Simulation summary

Task: estimate the r2SCAN meta-GGA result for rhombohedral Na4MgNp3N8 (R-3m).
Answer: net magnetic moment 0.1 μB per atom

Task: estimate the r²SCAN+rVV10 result for rhombohedral Li3LaTe3 (R-3).
Answer: rms displacement along one axis at 298 K (Li) 0.154 Å, rms displacement along one axis at 298 K (La) 0.105 Å and rms displacement along one axis at 298 K (Te) 0.119 Å